Computed values

## C14H12Cl2Cu2N6 (C2/c)
r2SCAN+rVV10 results
energy separation between the two highest valence bands: 0.00 eV

## InAgF₄ (C2/c)
r2SCAN results
energy separation between the two highest valence bands: 0.00 eV

## HfLi₂Rb₂O₄ (C2/m)
r2SCAN results
energy separation between the two highest valence bands: 0.06 eV

## RbCsSeF₆ (P3m1)
r2SCAN results
energy separation between the two highest valence bands: 1.90 eV

## C₇H₁₉Cl₂N₃OPtS (Cc)
r2SCAN+rVV10 results
energy separation between the two highest valence bands: 0.00 eV

## RbK3Au2As2 (Pm)
r2SCAN+rVV10 results
energy separation between the two highest valence bands: 0.56 eV

## Al2(AsO4)(OH)3 (C2/m)
r2SCAN results
energy separation between the two highest valence bands: 0.01 eV

## CaGeSiO₅ (C2/c)
r2SCAN results
energy separation between the two highest valence bands: 0.16 eV

## Cs2SrP2O7 (C2/c)
r2SCAN results
energy separation between the two highest valence bands: 0.00 eV

## CaSr₂Ba₃O₆ (C2/m)
r2SCAN results
energy separation between the two highest valence bands: 0.01 eV

## AcCs₃Sb₂O₆ (P3̄m1)
r2SCAN+rVV10 results
energy separation between the two highest valence bands: 0.26 eV

## calcite CaCO3 (R-3c)
r2SCAN results
energy separation between the two highest valence bands: 0.04 eV

## Lu₂O₂(CO₃) (lutetium dioxycarbonate) (Cmcm)
r2SCAN results
energy separation between the two highest valence bands: 0.07 eV

## Zn₂TeSe (Cm)
r2SCAN+rVV10 results
energy separation between the two highest valence bands: 0.06 eV

## Ag₂SrSiSe₂S₂ (C2)
r2SCAN results
energy separation between the two highest valence bands: 1.65 eV

## Cs2La2TeS3 (P3m1)
r2SCAN+rVV10 results
energy separation between the two highest valence bands: 0.00 eV

## RbAg3Se2 (C2/m)
r2SCAN results
energy separation between the two highest valence bands: 0.02 eV

## Hf₃Rb₄S₁₄ (C2/c)
r2SCAN+rVV10 results
energy separation between the two highest valence bands: 0.08 eV

## HgCa₂Tl₃F₉ (P3̄m1)
r2SCAN results
energy separation between the two highest valence bands: 0.00 eV

## C21H13ClO (P-1)
r2SCAN+rVV10 results
energy separation between the two highest valence bands: 0.07 eV

## IrSnTe (P2₁/c)
r2SCAN results
energy separation between the two highest valence bands: 0.29 eV

## PrKSiS₄ (P2₁)
r2SCAN+rVV10 results
energy separation between the two highest valence bands: 0.08 eV

## Rb₃Cs₂Br₃F₂ (I4/mmm)
r2SCAN+rVV10 results
energy separation between the two highest valence bands: 0.00 eV

## KTlZrF6 (P-31c)
r2SCAN results
energy separation between the two highest valence bands: 0.31 eV

## CsPbCuS2 (P2/c)
r2SCAN+rVV10 results
energy separation between the two highest valence bands: 0.50 eV

## Hf₃SiO₈ (I4̄2m)
r2SCAN results
energy separation between the two highest valence bands: 0.00 eV

## CuFeLi₃H₆ (R3̄m)
r2SCAN results
energy separation between the two highest valence bands: 0.00 eV

## C₁₂H₈S₄ (P1̄)
r2SCAN+rVV10 results
energy separation between the two highest valence bands: 0.08 eV

## Al2Ge2O7 (P21/c)
r2SCAN results
energy separation between the two highest valence bands: 0.00 eV

## Ag2Hg7P8Br6 (C2/m)
r2SCAN results
energy separation between the two highest valence bands: 0.46 eV

## C₁₄H₁₄N₂ (P1̄)
r2SCAN+rVV10 results
energy separation between the two highest valence bands: 0.11 eV

## Ba₂PdO₆H₆ (P2₁/c)
r2SCAN results
energy separation between the two highest valence bands: 0.00 eV